formula	symmetry	theory	formation energy [eV/atom]
Ba2YBSe5	P-1	r2SCAN+rVV10	-1.74
RuIrInSn3	R3m	r2SCAN	-0.16
Cs2NaMoF6	Fm-3m	r2SCAN	-2.95
TiWRuC	P-6m2	PBEsol	-0.38
KBaHg2	Fm-3m	PBE	-0.36
Li3Ba2TaN4	C2/c	r2SCAN	-1.03
SrAuSi	P213	r2SCAN	-0.68
K2MgTe2	Ibam	r2SCAN+rVV10	-1.23
SrPd2Zn2	I4/mmm	r2SCAN+rVV10	-0.57
NaCa2Pd2	Immm	r2SCAN	-0.47
LiYTi2O6	R3	r2SCAN	-3.34
YGaN2	P-4m2	AM05	-0.79